First-principles data

With r2SCAN with HSE06 band edges, we obtain for a Nb atom occupying a Hf lattice site (Nb_Hf) in Hf4Ca3SrO12 (space group Pm, No. 6) (site 2c at 0.49 0.25 0.96) (remark: further charges may be stable) a FWHM at 300 K of the luminescence from hole capture by a centre of charge 0 of 0.72 eV. Calculations on Nb on Zr's site in Zr3TiO8 (space group I-42m) (site 4d at 0 0.5 0.25) with r2SCAN with HSE06 band edges (remark: further charges may be stable) yield a FWHM at 300 K of the luminescence from hole capture by a centre of charge 0 of 0.66 eV. With r2SCAN with HSE06 band edges, we obtain for a vacancy on the O sublattice (V_O) in 2H-AlAgO2 (remark: further charges may be stable) a luminescence band width at 300 K for capture of an electron by the defect with charge +2 of 0.39 eV. With r2SCAN with HSE06 band edges, we obtain for a vacancy on the Sr sublattice (V_Sr) in GaLaSr2O5 (space group Fmmm, No. 69) (site 8f at 0.25 0.25 0.25) (remark: further charges may be stable) a luminescence band width at 300 K for capture of an electron by the defect with charge -1 of 0.65 eV. With HSE06, we obtain for a Ni atom occupying a Zn lattice site (Ni_Zn) in ZnSe a FWHM at 300 K of the luminescence from hole capture by a centre of charge -1 of 0.26 eV. Calculations on a vacancy on the Se sublattice (V_Se) in Be4Te3Se (space group P-4m2, No. 115) with r2SCAN with HSE06 band edges yield a FWHM at 300 K of the luminescence from hole capture by a centre of charge +1 of 0.40 eV. Calculations on a Be atom occupying an Al lattice site (Be_Al) in CaFe2O4-type Al2MgO4 (site 4c at 0.09 0.25 0.9) with r2SCAN with HSE06 band edges (remark: further charges may be stable) yield a luminescence band width at 300 K for capture of an electron by the defect with charge 0 of 0.90 eV. With r2SCAN with HSE06 band edges, we obtain for a Zr atom occupying a La lattice site (Zr_La) in NbLaBa2O6 (space group C2/m, No. 12) (remark: further charges may be stable) a luminescence band width at 300 K for capture of an electron by the defect with charge +2 of 0.41 eV. Calculations on a Hf atom occupying a Ta lattice site (Hf_Ta) in TaLiF6 (space group R-3, No. 148) with r2SCAN with HSE06 band edges (remark: further charges may be stable) yield a luminescence band width at 300 K for capture of an electron by the defect with charge 0 of 0.86 eV. Calculations on a vacancy on the Se sublattice (V_Se) in SiSe2 (space group I-42d, No. 122) with r2SCAN+rVV10 with HSE06 band edges yield a FWHM at 300 K of the luminescence from hole capture by a centre of charge -1 of 0.42 eV. With r2SCAN with HSE06 band edges, we obtain for N on O's site in Ba2InNbO6 (space group Fm-3m) (remark: further charges may be stable) a luminescence band width at 300 K for capture of an electron by the defect with charge 0 of 0.68 eV. With r2SCAN with HSE06 band edges, we obtain for Al on Zr's site in Mg4ZrN4 (space group P-1) a luminescence band width at 300 K for capture of an electron by the defect with charge 0 of 0.49 eV. Calculations on F on O's site in GeTa2O6 (space group Cc) (site 4a at 0.42 0.42 0.08) with r2SCAN with HSE06 band edges (remark: further charges may be stable) yield a FWHM at 300 K of the luminescence from hole capture by a centre of charge 0 of 0.57 eV. Calculations on a vacancy on the Cd sublattice (V_Cd) in CdS (space group P63mc, No. 186) (site 2b at 1/3 2/3 0.25) with r2SCAN+rVV10 with HSE06 band edges (remark: further charges may be stable) yield a luminescence band width at 300 K for capture of an electron by the defect with charge -1 of 0.36 eV. Calculations on a vacancy on the Ca sublattice (V_Ca) in MgCa2O3 (space group P-3m1, No. 164) with r2SCAN with HSE06 band edges yield a luminescence band width at 300 K for capture of an electron by the defect with charge -1 of 0.68 eV. Calculations on a F atom occupying an O lattice site (F_O) in ZnAgAsO4 (space group I-4, No. 82) with r2SCAN with HSE06 band edges yield a FWHM at 300 K of the luminescence from hole capture by a centre of charge -1 of 0.44 eV.